Simulation summary

compound; space group; case; functional; remark; result
bismuth selenobromide (BiSeBr); Pnma; -; r2SCAN+rVV10; -; "phonon contribution to the entropy (T = 50 K) 29.1 J/(mol K); phonon contribution to the entropy (T = 100 K) 64.8 J/(mol K); phonon contribution to the entropy (T = 200 K) 111.0 J/(mol K); phonon contribution to the entropy (T = 298 K) 139.8 J/(mol K); phonon contribution to the entropy (T = 600 K) 191.4 J/(mol K); phonon contribution to the entropy (T = 1000 K) 229.5 J/(mol K)"
NbAu6Ag; C2/m; -; PBEsol+DMFT; -; coefficient of the T-linear term in the electronic heat capacity 9.952 mJ/(mol K²)
AuIn2 with Sn on 1 of 14 In sites; -; -; DFT-r2SCAN; -; "(V_compound − V_elements)/V_elements 1.59 %; formation enthalpy -0.301 eV/atom; energy above the convex hull of competing phases 0.00101 eV/atom"
amorphous Si0.69Al0.31O0.738N0.738; -; -; r2SCAN+rVV10; a learned potential made the glass; "vibrational contribution to the entropy at 300 K 1.41 k_B per atom; zero-point energy (ZPE) 104 meV atom⁻¹"
intermetallic Ti5NbNi4; P4/mmm; -; DFT-r2SCAN; -; "hull distance 63 meV atom⁻¹; E_coh 5.11 eV atom⁻¹; N(E_F) 0.88 per eV per atom; γ_band 20.7 mJ/(mol K²); ρ 6.60 g/cm^3"
NiPd3Ge4; Pm; -; DFT-r2SCAN; -; "hull distance 17 meV atom⁻¹; E_coh 4.42 eV atom⁻¹; N(E_F) 0.28 per eV per atom; γ_band 5.20 mJ/(mol K²); ρ 8.98 g/cm^3"
intermetallic Sc3Zr2Co2; C2/m; -; DFT-r2SCAN; -; "hull distance 61 meV atom⁻¹; E_coh 4.84 eV atom⁻¹; N(E_F) 0.78 per eV per atom; γ_band 12.88 mJ/(mol K²); ρ 5.27 g/cm^3"
intermetallic Ba2Au4Zn3Bi; P-4m2; -; DFT-r2SCAN; -; "hull distance 100 meV atom⁻¹; E_coh 2.99 eV atom⁻¹; N(E_F) 0.46 per eV per atom; γ_band 10.9 mJ/(mol K²); ρ 10.09 g/cm^3; spin-orbit-corrected formation energy per atom -0.538 eV atom⁻¹"
layered LiMoO2 (10-10); R-3m; 6.4 Å thick film; PBEsol+DMFT; -; coefficient of the T-linear term in the electronic heat capacity 9.380 mJ/(mol K²)
YScTeS; R3m; -; DFT-r2SCAN; -; "hull distance 61 meV atom⁻¹; E_coh 5.13 eV atom⁻¹; N(E_F) 0.12 per eV per atom; γ_band 1.16 mJ/(mol K²); ρ 5.28 g/cm^3; spin-orbit-corrected formation energy per atom -1.787 eV atom⁻¹"
nickel indium fluoride (NiInF6); P-1; -; r2SCAN+U; -; "constant-volume heat capacity (Cv, 50 K) 29.6 J/(mol K); constant-volume heat capacity (Cv, 100 K) 77.6 J/(mol K); constant-volume heat capacity (Cv, 200 K) 137.6 J/(mol K); constant-volume heat capacity (Cv, 298 K) 164.8 J/(mol K); constant-volume heat capacity (Cv, 600 K) 189.6 J/(mol K); constant-volume heat capacity (Cv, 1000 K) 196.0 J/(mol K)"
intermetallic Nb2CrMn; Fm-3m; -; PBEsol+DMFT; -; coefficient of the T-linear term in the electronic heat capacity 9.712 mJ/(mol K²)
magnesium ruthenium tin germanide (Mg2Ru2SnGe); P4mm; -; DFT-r2SCAN; -; "hull distance 16 meV atom⁻¹; E_coh 4.14 eV atom⁻¹; N(E_F) 0.35 per eV per atom; γ_band 4.92 mJ/(mol K²); ρ 6.56 g/cm^3; spin-orbit-corrected formation energy per atom -0.276 eV atom⁻¹"
intermetallic HfZr; Pmma; -; DFT-r2SCAN; -; "hull distance 32 meV atom⁻¹; E_coh 6.02 eV atom⁻¹; N(E_F) 0.66 per eV per atom; γ_band 3.12 mJ/(mol K²); ρ 9.77 g/cm^3; spin-orbit-corrected formation energy per atom 0.007 eV atom⁻¹"
intermetallic RhPt2; Immm; -; PBEsol+DMFT; -; coefficient of the T-linear term in the electronic heat capacity 16.266 mJ/(mol K²)
intermetallic ZrTaNb6; Amm2; under +2.4% shear between [001] and [010]; PBEsol+DMFT; -; coefficient of the T-linear term in the electronic heat capacity 32.088 mJ/(mol K²)
lanthanum cobalt palladium germanide (LaCoPdGe2); I-4m2; -; DFT-r2SCAN; -; "hull distance 0.0 meV atom⁻¹; E_coh 4.82 eV atom⁻¹; N(E_F) 0.39 per eV per atom; γ_band 4.60 mJ/(mol K²); ρ 8.01 g/cm^3"
BaAuGaGe2; I-4m2; -; DFT-r2SCAN; -; "hull distance 55 meV atom⁻¹; E_coh 3.69 eV atom⁻¹; N(E_F) 0.24 per eV per atom; γ_band 2.85 mJ/(mol K²); ρ 8.01 g/cm^3; spin-orbit-corrected formation energy per atom -0.486 eV atom⁻¹"
strontium calcium gold silicide (SrCaAuSi3); Fmmm; -; DFT-r2SCAN; -; "hull distance 7 meV atom⁻¹; E_coh 4.23 eV atom⁻¹; N(E_F) 0.12 per eV per atom; γ_band 1.68 mJ/(mol K²); ρ 5.04 g/cm^3; spin-orbit-corrected formation energy per atom -0.696 eV atom⁻¹"
Sr3LaBi4Cu2O12; P1; -; r2SCAN+rVV10; -; "hull distance 61 meV atom⁻¹; E_coh 4.83 eV atom⁻¹; N(E_F) 0.10 per eV per atom; γ_band 5.3 mJ/(mol K²); ρ 7.51 g/cm^3; spin-orbit-corrected formation energy per atom -1.925 eV atom⁻¹"
Sr2CeYCu2RuO10; I4mm; -; DFT-r2SCAN; -; "hull distance 33 meV atom⁻¹; E_coh 5.60 eV atom⁻¹; N(E_F) 0.04 per eV per atom; γ_band 1.9 mJ/(mol K²); ρ 6.28 g/cm^3"
intermetallic ScHf2Fe9; R-3m; -; PBEsol+DMFT; -; coefficient of the T-linear term in the electronic heat capacity 161.5 mJ/(mol K²)
calcium europium platinum silicide (Ca3EuPt2Si6); P6/mmm; -; DFT-r2SCAN; -; "hull distance 0.0 meV atom⁻¹; E_coh 4.86 eV atom⁻¹; N(E_F) 0.24 per eV per atom; γ_band 6.8 mJ/(mol K²); ρ 5.56 g/cm^3; spin-orbit-corrected formation energy per atom -0.877 eV atom⁻¹"
intermetallic LiMoOsAl (110); F-43m; 8.5 Å thick film; PBEsol+DMFT; -; coefficient of the T-linear term in the electronic heat capacity 6.688 mJ/(mol K²)
YTi4N6; Cmcm; -; DFT-r2SCAN; -; "hull distance 0.0 meV atom⁻¹; E_coh 6.52 eV atom⁻¹; N(E_F) 0.16 per eV per atom; γ_band 4.2 mJ/(mol K²); ρ 5.24 g/cm^3"
Ca3Pt6SiB2; R-3m; -; DFT-r2SCAN; -; "hull distance 47 meV atom⁻¹; E_coh 5.68 eV atom⁻¹; N(E_F) 0.31 per eV per atom; γ_band 8.6 mJ/(mol K²); ρ 11.56 g/cm^3; spin-orbit-corrected formation energy per atom -0.873 eV atom⁻¹"
intermetallic Hf4MoZn3; P4/mmm; -; DFT-r2SCAN; -; "hull distance 11 meV atom⁻¹; E_coh 4.66 eV atom⁻¹; N(E_F) 0.50 per eV per atom; γ_band 9.52 mJ/(mol K²); ρ 11.63 g/cm^3; spin-orbit-corrected formation energy per atom -0.225 eV atom⁻¹"
molybdenum platinum boride (Mo3PtB4); Pmmm; -; PBEsol+DMFT; -; coefficient of the T-linear term in the electronic heat capacity 10.624 mJ/(mol K²)
Ti2NbSe4; C2/m; -; DFT-r2SCAN; -; "hull distance 69 meV atom⁻¹; E_coh 4.89 eV atom⁻¹; N(E_F) 0.38 per eV per atom; γ_band 6.23 mJ/(mol K²); ρ 5.90 g/cm^3"
CrMoCN (11-20); P-3m1; 4.1 Å thick film; PBEsol+DMFT; -; coefficient of the T-linear term in the electronic heat capacity 13.488 mJ/(mol K²)
titanium ruthenium germanide (Ti4Ru5Ge); P4/mmm; -; DFT-r2SCAN; -; "hull distance 67 meV atom⁻¹; E_coh 6.15 eV atom⁻¹; N(E_F) 0.16 per eV per atom; γ_band 3.8 mJ/(mol K²); ρ 8.99 g/cm^3"
intermetallic LaPdGa11; C2/m; -; DFT-r2SCAN; -; "hull distance 143 meV atom⁻¹; E_coh 3.23 eV atom⁻¹; N(E_F) 0.35 per eV per atom; γ_band 10.8 mJ/(mol K²); ρ 7.04 g/cm^3"